Calculated properties

- CaPbTeO6 (P312): r²SCAN total magnetic moment per formula unit 0.00 μB
- AuScO2 (P63/mmc, No. 194): r²SCAN net magnetic moment 0.00 μB per formula unit
- LuAsSe (Pnma): r²SCAN total spin moment 0.00 μB per formula unit
- ZnBe3Te4 (I-42m, No. 121): r²SCAN net moment per formula unit 0.00 μB